{"formula": "Cs3KRb2S6", "sg": "No. 44", "xc": "PBEsol", "unit cell volume [Å³]": 917.5, "number of formula units Z": 2, "volume per atom [Å³]": 38.23}
{"formula": "PdAgZn2", "sg": "No. 123", "xc": "r²SCAN", "conventional cell volume [Å³]": 59.00, "number of formula units Z": 1}
{"formula": "In8N7Sb", "sg": "P-4m2", "xc": "LDA", "unit cell volume (Z = 1) [Å³]": 271.7, "volume per atom [Å³]": 16.98}
{"formula": "pilsenite (Bi4Te3)", "sg": "No. 166", "xc": "optB86b-vdW", "unit cell volume (hexagonal axes) [Å³]": 726.0, "number of formula units Z": 3}
{"formula": "MgRhSi2", "sg": "P21/m", "xc": "PET-OMat-S (machine-learned potential)", "conventional cell volume (Z = 2) [Å³]": 130.6, "volume per atom [Å³]": 16.32}
{"formula": "TaNbMo2P4", "sg": "No. 44", "xc": "PBE", "volume of the unit cell [Å³]": 243.5, "number of formula units Z": 2}
{"formula": "K3AgPu2O9", "sg": "P-3m1", "xc": "r2SCAN+U", "conventional cell volume [Å³]": 227.7, "number of atoms in the cell": 15}
{"formula": "In5Ga2P7", "sg": "No. 119", "xc": "HSE06", "volume of the unit cell (28 atoms) [Å³]": 675.0}
{"formula": "La2Cu4AsP2", "sg": "No. 20", "xc": "PET-OMat-S (machine-learned potential)", "unit-cell volume [Å³]": 661.6, "number of formula units Z": 4}
{"formula": "RbMn2Cl6", "sg": "I-4m2", "xc": "r2SCAN+U", "unit-cell volume [Å³]": 476.3, "number of atoms in the cell": 18, "volume per atom [Å³]": 26.46}
{"formula": "InRu2O6", "sg": "No. 164", "xc": "r²SCAN", "volume of the unit cell [Å³]": 325.6, "number of atoms in the cell": 27}
{"formula": "O3-NaTiO2", "sg": "No. 166", "xc": "SevenNet-0 (machine-learned potential)", "unit cell volume (hexagonal axes, 12 atoms) [Å³]": 130.5, "volume per atom [Å³]": 10.87}